crystal  theory  remark  result
P-3m1 Ta2C(01-11) on F-43m InAs(110)  r2SCAN+rVV10  this method failed a lab check: work of separation  work of separation W_sep 1.90 J/m2
Fm-3m HfN(100) on F-43m AlSb(110)  r2SCAN+rVV10  this method failed a lab check: work of separation  work of separation W_sep 1.33 J/m2
TiSi2(001) (Fddd) on a Co2FeAl(111) substrate  r2SCAN+rVV10  -  work of separation W_sep 4.12 J/m2; shortest film–substrate distance 2.12 Å; work function of the film minus that of the substrate -0.229 eV
Au(100) on a BaNiO3(10-10) substrate  r2SCAN+rVV10  this method failed a lab check: work of separation  work of separation W_sep 0.566 J/m2
Cu3Al(001) on a LiCl(100) substrate  r2SCAN+rVV10  this method failed a lab check: work of separation  work of separation W_sep 0.374 J/m2
BiOF(001) on a hexagonal Si3N4(10-10) substrate  r2SCAN+rVV10  -  work of separation W_sep 1.59 J/m2; shortest film–substrate distance 1.65 Å; interface dipole potential step ΔV -1.72 eV
Fm-3m Al(110) on Cmce BaB2Se6(001)  r2SCAN+rVV10  this method failed a lab check: work of separation  work of separation W_sep 0.694 J/m2
NaCl(100) on a Rb2PtS2(001) substrate  r2SCAN+rVV10  -  work of separation W_sep 0.207 J/m2; shortest film–substrate distance 3.10 Å; interface dipole potential step ΔV 0.442 eV
Co2FeAl(100) on a SrWO4(001) substrate  r2SCAN+rVV10  this method failed a lab check: work of separation  work of separation W_sep 0.899 J/m2
YSi(010) on a Sb(01-15) substrate, lattice match 4  r2SCAN+rVV10  -  work of separation W_sep 1.33 J/m2; shortest film–substrate distance 2.60 Å; work function of the film minus that of the substrate -1.62 eV
Pt(100) on a SrGa4(112) substrate  r2SCAN+rVV10  -  work of separation W_sep 3.91 J/m2; shortest film–substrate distance 2.47 Å; work function of the film minus that of the substrate 1.99 eV
β-MoTe2(001) on an YVO4(100) substrate  r2SCAN+rVV10  this method failed a lab check: work of separation  work of separation W_sep 0.390 J/m2